First-principles data

[r2SCAN+rVV10] amorphous Zr₂₀.₆Hf₁₄.₉O₅₁.₆N₁₂.₉ (remark: a learned potential made the glass): density = 7.26 g/cm³
[r2SCAN+rVV10] amorphous Si₂₁.₃Ge₁₂O₆₆.₇ (remark: a learned potential made the glass): density = 2.77 g/cm³